- Ru2In3Pb in Pmma, no. 51: HSE03+SOC (remark: doubtful: it includes the strain energy of another functional's geometry) E − E(Fmmm ordering) 8.013 meV per atom
- Si3Ge2Sn in I-4m2, no. 119, -1.2% strain applied along the [001] axis: GFN1-xTB (tight binding) lowest optical phonon frequency at Γ (imaginary shown as negative) 49.26 cm^-1
- amorphous silver-phosphorus-tellurium-selenium (13 at.% Ag, 9 at.% P, 73 at.% Te and 5 at.% Se): r2SCAN+rVV10 (remark: a learned potential made the glass) volumetric mass density 5.99 g/cc
- HgZnS2 in P-4m2, no. 115: r2SCAN shear elastic modulus 22.4 GPa, tensile modulus 60.5 GPa, Poisson ratio (ν) 0.35, crystal density 6.07 g/cc, bulk modulus under hydrostatic loading 67.8 GPa, universal elastic anisotropy index 0.90